First-principles data

CsLuZnSe3 [Cmcm] was studied in r2SCAN+rVV10, where its energy above hull equals 0.0 meV/atom, its cohesive energy equals 4.15 eV/atom and its density equals 5.88 g/cm³.

Within HSE06+SOC, Ge3 Se1 Te2 [Pmmn] is found to have a undoped conductivity over relaxation time (300 K) of 0.00034 ×10¹⁸ per Ω m s, a undoped conductivity over relaxation time (600 K) of 0.11 ×10¹⁸ per Ω m s and a undoped conductivity over relaxation time (900 K) of 1.2 ×10¹⁸ per Ω m s.

B6 Nb2 Zr1 [P6/mmm] was studied in DFT (r2SCAN), where its elastic constant (C11) equals 597 GPa, its elastic constant (C12) equals 96.4 GPa, its elastic constant (C13) equals 172 GPa, its elastic constant (C33) equals 427 GPa and its elastic constant (C44) equals 239 GPa.

Within DFT (r2SCAN), Ag2CdSiSe2S2 [C2] is found to have an electron density of states mass of 0.18 m_e, an effective density of conduction states at 300 K of 1.9e+18 per cm³, a distance to the next conduction band of 1.60 eV, a hole mass of 1.1 m_e, a hole density of states mass of 2.5 m_e and an effective density of valence states at 300 K of 9.8e+19 per cm³.

Within r2SCAN+rVV10, potassium pentasulfide [P2_12_12_1] is found to have an energy above hull of 0.0 meV/atom, a cohesive energy of 3.18 eV/atom and a density of 2.23 g/cm³. In experiments on it, the density is 2.128 g/cm³.

Ga10 La2 Rh1 [I4/mmm] was studied in DFT (r2SCAN), where its Poisson ratio equals 0.32, its density equals 7.11 g/cm³ and its hydrostatic bulk modulus equals 82.2 GPa.

C15H13ClI2N2O3 [P-1] was studied in r2SCAN+rVV10, where its mean Bader charge (C) equals 0.19 e, its mean Bader charge (H) equals 0.19 e, its mean Bader charge (O) equals -1.21 e, its mean Bader charge (N) equals -0.85 e, its mean Bader charge (I) equals 0.14 e and its mean Bader charge (Cl) equals -0.26 e.

Within DFT (r2SCAN), Hf1 Ir1 Zn11 [C2/m] is found to have an absorption of a small sphere in water (400 to 700 nm) of 14 μm²/μm³ and an absorption of a small sphere in water (700 to 1350 nm) of 4.4 μm²/μm³.

IrAgCu3 [Cm] (+1.2% biaxial strain in the (001) plane) was studied in DFT (r2SCAN), where its lowest optical phonon at the zone centre (negative if imaginary) equals 50.48 cm⁻¹.

Within HSE06+SOC, p-type carriers in yttrium nitrate [P2_1/c] (remark: The holes are so heavy that they may hop rather than move in bands, which the calculation assumes) is found to have a Seebeck coefficient at 900 K (doping 1e+18 per cm³) of 827 μV/K, a Seebeck coefficient at 900 K (doping 1e+19 per cm³) of 628 μV/K, a Seebeck coefficient at 900 K (doping 1e+20 per cm³) of 430 μV/K and a Seebeck coefficient at 900 K (doping 1e+21 per cm³) of 230 μV/K.

Within DFT (r2SCAN), SiMgSrOxNy glass (Si:Mg:Sr = 39:37:24, O:N = 79:21) (remark: a learned potential made the glass) is found to have a formation energy of -2.609 eV/atom.

Within DD-RSH-CAM, a Se vacancy defect in S3 Se1 Si2 [Cm] is found to have a transition level above valence band (0/-1) of 3.94 eV and a transition level below conduction band (0/-1) of 0.52 eV.

Within r2SCAN+rVV10, NaAgPbCl4 [Imma] is found to have a computed band gap of 3.45 eV.

O at an interstitial site complexed with a S substitutional in diamond-cubic germanium was studied in hybrid DFT (HSE06) (remark: at or just beyond a band edge in HSE06), where its transition level above valence band (0/-1) equals 0.82 eV and its transition level below conduction band (0/-1) equals -0.07 eV.

Ni1 Ru1 Sn2 Ta2 [I-42d] was studied in r2SCAN shifted to the HSE06 gap, where its refractive index at long wavelengths equals 4.50, its electronic permittivity equals 20.2, its refractive index at 589 nm equals 6.63, its birefringence at long wavelengths equals 0.005, its birefringence at 589 nm equals 0.111 and its onset of direct absorption at 1 per μm equals 1.26 eV.

Within DFT (r2SCAN), Al3 Ir2 Sr2 [C2/m] is found to have a nearest neighbours (Ir–Al) of 2.54 Å and a nearest neighbours (Sr–Ir) of 3.12 Å.

Within r2SCAN+U and HSE06, Ca2 Cr1 O6 Ru1 [C2/m] is found to have a static dielectric constant of 24.8.

Ge2S3Se [Pm] (+2% biaxial strain in the (100) plane) was studied in rVV10, where its lowest optical phonon at the zone centre (negative if imaginary) equals 82.57 cm⁻¹.

Na2Sr3Cl8 [C2/m] was studied in r2SCAN+rVV10, where its computed band gap equals 5.78 eV.

Within r2SCAN+rVV10, Br1 I2 Pd1 [Pmmn] is found to have a mean Bader basin volume (Pd) of 16.7 Å³, a mean Bader basin volume (I) of 35.5 Å³ and a mean Bader basin volume (Br) of 30.6 Å³.

Ca1 Co1 Sr1 [C2/m] was studied in r2SCAN+rVV10, where its states at the Fermi level per eV per atom of its element (Sr 4d) equals 0.48, its states at the Fermi level per eV per atom of its element (Ca 3d) equals 0.24 and its states at the Fermi level per eV per atom of its element (Co 3d) equals 0.47.

BeSnN2 [I-42d] was studied in DFT (r2SCAN), where its vibrational free energy (50 K) equals 87 meV/atom, its vibrational free energy (100 K) equals 86 meV/atom, its vibrational free energy (200 K) equals 81 meV/atom, its vibrational free energy (298 K) equals 69 meV/atom, its vibrational free energy (600 K) equals 4 meV/atom and its vibrational free energy (1000 K) equals -136 meV/atom.

Within DFT (PBEsol), As1 Mg2 N3 [Cmc2_1] (remark: without LO-TO splitting) is found to have a highest zone-center phonon frequency of 819 cm-1.

Within DFT (r2SCAN), Ca2 Ge4 Ir3 Pt1 [P-4m2] is found to have a formation energy of -0.71 eV/atom.